Computed values

quartz-type BAsO4 (P3121) by r²SCAN => electrons per atom (filled shells, O 2p) 4.9, band centre from the valence band top (filled shells, O 2p) -2.74 eV
NiPdIn4 (I4/mcm) by r²SCAN => permittivity at 633 nm (ε1) -5.2, permittivity at 633 nm (ε2) 14